First-principles data

| crystal | space group | theory | ρλ product along the least favorable axis [×10⁻¹⁶ Ω m²] |
|---|---|---|---|
| Tb2Pd2Pb | P4/mbm | DFT (r2SCAN) | 19.4 |